Crystal & Space group & Case & Theory & Result \\
\hline
cubic CdF2 & - & with the lattice vectors of CaF2 & PBEsol+D3 & minimum optical phonon frequency ω_min at the Γ point (imaginary modes negative) 205.2 1/cm \\
CY2 & #166 & uniaxial [0001] strain of -3% & PET-OMat-S (machine-learned potential) & minimum optical phonon frequency ω_min at the Γ point (imaginary modes negative) 131.7 1/cm \\
fluorite-type CoSi2 & - & uniaxial [110] strain of +1% & r²SCAN & minimum optical phonon frequency ω_min at the Γ point (imaginary modes negative) 329.7 1/cm; electron-phonon coupling constant λ 0.390; electron mean free path (EMFP) at 300 K 10.92 nm \\
ilmenite-type CdO3Sn & - & - & GGA-PBEsol & minimum optical phonon frequency ω_min at the Γ point (imaginary modes negative) 104.1 1/cm; average κL at 300 K 7.462 W m-1 K-1; κL perpendicular to c at 300 K 8.233 W m-1 K-1; lattice thermal conductivity κL along c at 300 K 5.919 W m-1 K-1; direction-averaged lattice contribution to the thermal conductivity at 300 K with every element isotopically pure 7.561 W m-1 K-1 \\
LiPbPd2 & #225 & - & GGA-PBEsol & minimum optical phonon frequency ω_min at the Γ point (imaginary modes negative) 104.9 1/cm \\
antifluorite Na2Se & - & uniaxial [001] strain of +3% & GGA-PBEsol & minimum optical phonon frequency ω_min at the Γ point (imaginary modes negative) 152.5 1/cm; average κL at 300 K 3.744 W m-1 K-1; κL perpendicular to c at 300 K 3.718 W m-1 K-1; lattice thermal conductivity κL along c at 300 K 3.796 W m-1 K-1; direction-averaged lattice contribution to the thermal conductivity at 300 K with every element isotopically pure 3.781 W m-1 K-1 \\
rock salt CTi & #225 & -0.8% biaxial strain parallel to (110) & r²SCAN & minimum optical phonon frequency ω_min at the Γ point (imaginary modes negative) 509.7 1/cm \\
TiMoCo6 & P-6m2 & - & r²SCAN & minimum optical phonon frequency ω_min at the Γ point (imaginary modes negative) 147.2 1/cm \\
Al2CaGa2 & #164 & - & GGA-PBEsol & minimum optical phonon frequency ω_min at the Γ point (imaginary modes negative) 102.9 1/cm; basal-plane resistivity due to electron-phonon scattering at 300 K 21.67 μΩ-cm; electron-phonon coupling constant λ 0.600; electron mean free path (EMFP) at 300 K 6.041 nm \\
AsBrSr2 & #166 & - & WC & minimum optical phonon frequency ω_min at the Γ point (imaginary modes negative) 69.87 1/cm \\
zinc-blende ZnS & F-43m & +1% biaxial strain in the (001) plane & GGA-PBEsol & minimum optical phonon frequency ω_min at the Γ point (imaginary modes negative) 276.2 1/cm \\
KLaS2 & #166 & under biaxial strain of +4.5% in the (0001) plane, other dimensions fixed & DFT-LDA & minimum optical phonon frequency ω_min at the Γ point (imaginary modes negative) 84.36 1/cm \\
cubic Rb2S & - & - & GGA-PBEsol & minimum optical phonon frequency ω_min at the Γ point (imaginary modes negative) 82.31 1/cm \\
half-Heusler TiNiGe & F-43m & - & rSCAN & minimum optical phonon frequency ω_min at the Γ point (imaginary modes negative) 246.1 1/cm \\
CNNbV & #156 & - & SevenNet-l3i5 (machine-learned potential) & minimum optical phonon frequency ω_min at the Γ point (imaginary modes negative) 167.8 1/cm \\
CsK2Sb & #225 & - & GGA-PBEsol & minimum optical phonon frequency ω_min at the Γ point (imaginary modes negative) 50.16 1/cm \\
ordered TiHg0.5Cd0.5 & #225 & - & MACE-MPA-0 (machine-learned potential) & minimum optical phonon frequency ω_min at the Γ point (imaginary modes negative) 88.60 1/cm \\
Al6La & #221 & - & GGA-PBEsol & minimum optical phonon frequency ω_min at the Γ point (imaginary modes negative) -98.94 1/cm \\
HfS8Sn3 & #47 & - & SevenNet-l3i5 (machine-learned potential) & minimum optical phonon frequency ω_min at the Γ point (imaginary modes negative) -72.40 1/cm \\
Ru2Ta3W & #123 & - & MACE-MPA-0 (machine-learned potential) & minimum optical phonon frequency ω_min at the Γ point (imaginary modes negative) 62.39 1/cm \\
AsBMo2 & #187 & - & GGA-PBEsol & minimum optical phonon frequency ω_min at the Γ point (imaginary modes negative) 204.2 1/cm; basal-plane resistivity due to electron-phonon scattering at 300 K 23.81 μΩ-cm; c-axis ρe-ph at 300 K 17.14 μΩ-cm; electron-phonon coupling constant λ 0.344; electron mean free path (EMFP) at 300 K 7.454 nm \\
α-Ti & #194 & under biaxial strain of -2.4% in the (0001) plane, other dimensions fixed & EAM (force field) & minimum optical phonon frequency ω_min at the Γ point (imaginary modes negative) 119.5 1/cm \\
ordered Sc0.5In0.5N & #115 & - & GGA-PBEsol & minimum optical phonon frequency ω_min at the Γ point (imaginary modes negative) 159.7 1/cm; ⟨ε∞⟩ 6.874; directionally averaged long-wavelength refractive index 2.622 \\
wurtzite CdO & - & - & PET-OMAD-S (machine-learned potential) & minimum optical phonon frequency ω_min at the Γ point (imaginary modes negative) 48.92 1/cm \\